Q: What does r²SCAN+U with independent particles and HSE06's gap, at long wavelengths give for Na₂Ca₆Mn₈Si₁₅H₃O₄₂(BO₃) [P1, #1] (gap: HSE06, wavelength: 589, thickness: 500)?
A: The static refractive index in the independent-particle approximation is 1.70 and the static birefringence Δn (IPA) is 0.033.